SrPb3Ti2O8 (Amm2) by r²SCAN → cell volume V 390.7 Å³, number of atoms in the cell 28
NbWMoS6 (Cm, no. 8) by GFN1-xTB (tight binding) → volume of the unit cell (18 atoms) 300.2 Å³
ZnWN2 (P63/mmc) by HSE06+D3 → conventional cell volume (8 atoms) 75.92 Å³, volume per atom 9.490 Å³
Nb2CN (C2/m, no. 12) by LDA → unit cell volume 171.0 Å³, number of formula units Z 4
CoIr3 (P4/mmm) by PBEsol → unit cell volume (4 atoms) 52.80 Å³
ZrSi7C8 (P3m1) by GFN1-xTB (tight binding) → cell volume (16 atoms) 191.5 Å³
ZnHfSb (P4/nmm) by r²SCAN+SOC → unit cell volume (Z = 2) 126.2 Å³
ReO3-type iron(III) fluoride (Pm-3m, no. 221) by r²SCAN+U → unit cell volume (4 atoms) 57.28 Å³
HfZr5Fe8In2 (C2/m, no. 12) by r²SCAN → unit cell volume 489.4 Å³, number of formula units Z 2
wolframite-type MgWO4 (P2/c) by PBE0 → cell volume V 131.2 Å³, number of formula units Z 2, volume per atom 10.93 Å³
Si4Ge3C (P-43m, no. 215) by r²SCAN → cell volume (Z = 1) 144.1 Å³
TaNb2Fe9 (P63mc) by PBE → cell volume (Z = 2) 307.4 Å³
Cu4AgSn (C2/m) by r²SCAN → volume of the conventional unit cell 170.6 Å³, number of atoms in the cell 12, volume per atom 14.21 Å³
Li2ZnF4 (Fd-3m) by r²SCAN → volume of the conventional unit cell (56 atoms) 565.0 Å³, volume per atom 10.09 Å³
spinel titanium disulfide by r²SCAN+rVV10 → unit cell volume 926.2 Å³, number of atoms in the cell 48
TiNbRu2 (Fm-3m, no. 225) by optB88-vdW → cell volume V (16 atoms) 245.3 Å³, volume per atom 15.33 Å³
CdSnHg2Te2S2 (P4/mmm, no. 123) by PBEsol → unit cell volume 198.7 Å³, number of formula units Z 1, volume per atom 24.84 Å³
Au3Cu2 (Fmmm, no. 69) by r²SCAN → unit cell volume (Z = 4) 303.1 Å³
NbCrPt6 (P-6m2, no. 187) by r²SCAN → volume of the conventional unit cell (Z = 1) 122.4 Å³
Ni2Zn2Ge (P-3m1) by MACE-MPA-0 (machine-learned potential) → unit cell volume (5 atoms) 70.24 Å³
Sc2RhAuSb2 (I-42d, no. 122) by PBE → unit cell volume (24 atoms) 528.5 Å³
PoTe3Se8 (P2/m) by PET-MAD-S 1.6+D3(BJ) (machine-learned potential) → unit cell volume 335.8 Å³, number of formula units Z 1, volume per atom 27.98 Å³
In3AsSb2 (I-4m2, no. 119) by OFR2 → unit-cell volume 386.9 Å³, number of formula units Z 2, volume per atom 32.24 Å³
potassium fluoride (KF) (Fm-3m, no. 225) by SevenNet-l3i5 (machine-learned potential) → unit cell volume 158.9 Å³, number of formula units Z 4, volume per atom 19.86 Å³
CuAl5 (P-3m1) by OFR2 → volume of the conventional unit cell (Z = 1) 90.15 Å³
NbSi5C6 (P3m1, no. 156) by MACE-MPA-0 (machine-learned potential) → volume of the unit cell 134.9 Å³, number of formula units Z 1
Co4P4TeSe3 (Pc, no. 7) by HSE06 → volume of the unit cell 363.1 Å³, number of atoms in the cell 24
ilmenite-type CuVO3 (R-3, no. 148) by LDA+U → unit cell volume (hexagonal axes, 30 atoms) 287.0 Å³, volume per atom 9.567 Å³
Al3O4 (P63/mmc, no. 194) by r²SCAN → volume of the unit cell (Z = 8) 589.1 Å³
C4H4ClN3 (Cmce, no. 64) by r²SCAN+rVV10 → unit cell volume 993.6 Å³, number of formula units Z 8, volume per atom 10.35 Å³
Mg3Rh2Cu (Cmmm, no. 65) by r²SCAN → cell volume (Z = 2) 177.3 Å³, volume per atom 14.78 Å³
SnPtS4 (P2/m, no. 10) by vdW-DF-cx → unit cell volume (6 atoms) 120.5 Å³